Within DFT-r2SCAN, Au₆ZnGa (P6̄m2, No. 187) is found to have a unit cell volume (Z = 1) of 135.1 Å³.
Within r²SCAN+U, FeO3 (C2/m) is found to have a unit cell volume (Z = 4) of 169.8 Å³ and a volume per atom of 10.61 Å³.
Within DFT-r2SCAN, Mg₄CdZnO₆ (P3̄m1, No. 164) is found to have a unit cell volume of 119.7 Å³ and a number of formula units Z of 1.
Within DFT-HSE06, CaP₂O₆ (C2/m, No. 12) is found to have a unit cell volume of 240.4 Å³, a number of atoms in the cell of 18 and a volume per atom of 13.35 Å³.
NbWS₃Se (P3m1, No. 156) was studied in HSE06+D3(BJ), where its unit cell volume (Z = 1) equals 107.5 Å³.
As₂O₃ (Fdd2, No. 43) was studied in optB88-vdW, where its unit cell volume equals 700.0 Å³ and its number of formula units Z equals 8.
MnV₁₁N₆H₂ (Cm, No. 8) was studied in DFT-r2SCAN, where its unit cell volume (Z = 2) equals 377.6 Å³.
Within DFT-PBE, AgZn2InSe4 (I-42m) is found to have a unit cell volume (16 atoms) of 417.2 Å³.
Within DFT-PBEsol, Ac₄Se₃STe₂ (Cm, No. 8) is found to have a unit cell volume of 676.7 Å³, a number of formula units Z of 2 and a volume per atom of 33.83 Å³.
AgBiO₂ (C2/m, No. 12) was studied in SevenNet-0 (machine-learned potential), where its unit cell volume equals 304.4 Å³ and its number of formula units Z equals 4.
Rb3PTe4 (I-43m) was studied in SevenNet-l3i5 (machine-learned potential), where its unit cell volume equals 688.5 Å³ and its number of formula units Z equals 2.
Al₂PAsO₈ (Cmmm, No. 65) was studied in SevenNet-l3i5 (machine-learned potential), where its unit cell volume (24 atoms) equals 210.9 Å³.